With DFT (r2SCAN), we obtain for La3Ni3Si7 [Amm2, orthorhombic] a stiffness coefficient c44 of 86.8 GPa, a stiffness coefficient c55 of 81.8 GPa and a stiffness coefficient c66 of 66.1 GPa.
Calculations on Cs4GeSiS6 [Cm, monoclinic] with r2SCAN+rVV10 yield a stiffness coefficient c46 of 0.3 GPa.
With r2SCAN+rVV10, we obtain for C4H6Cl4N2Te [P-1, triclinic] a stiffness coefficient c44 of 5.9 GPa, a stiffness coefficient c55 of 7.8 GPa, a stiffness coefficient c66 of 7.9 GPa, a stiffness coefficient c14 of -0.7 GPa, a stiffness coefficient c15 of 0.8 GPa and a stiffness coefficient c16 of 0.5 GPa.
Calculations on Ru2AsP3 [Pm, monoclinic] with DFT (r2SCAN) yield a stiffness coefficient c46 of -1.2 GPa.
Calculations on FeMo2O8(O2) [P-1, triclinic] with r2SCAN+rVV10 yield a stiffness coefficient c44 of 33.2 GPa, a stiffness coefficient c55 of 23.9 GPa, a stiffness coefficient c66 of 11.3 GPa, a stiffness coefficient c14 of 0.1 GPa, a stiffness coefficient c15 of 0.5 GPa and a stiffness coefficient c16 of 4.8 GPa.
With DFT (r2SCAN), we obtain for ZrAsO4 [Cm, monoclinic] a stiffness coefficient c11 of 132 GPa, a stiffness coefficient c12 of 39.9 GPa, a stiffness coefficient c13 of 33.4 GPa, a stiffness coefficient c22 of 227 GPa, a stiffness coefficient c23 of 40.4 GPa and a stiffness coefficient c33 of 116 GPa.
Calculations on C10H11BrN4 [P-1, triclinic] with r2SCAN+rVV10 yield a stiffness coefficient c44 of 9.1 GPa, a stiffness coefficient c55 of 4.5 GPa, a stiffness coefficient c66 of 5.0 GPa, a stiffness coefficient c14 of 0.2 GPa, a stiffness coefficient c15 of -1.7 GPa and a stiffness coefficient c16 of -1.4 GPa.
With DFT (r2SCAN), we obtain for W2Mo5 [C2/m, monoclinic] a stiffness coefficient c11 of 495 GPa, a stiffness coefficient c12 of 173 GPa, a stiffness coefficient c13 of 191 GPa, a stiffness coefficient c22 of 512 GPa, a stiffness coefficient c23 of 173 GPa and a stiffness coefficient c33 of 494 GPa.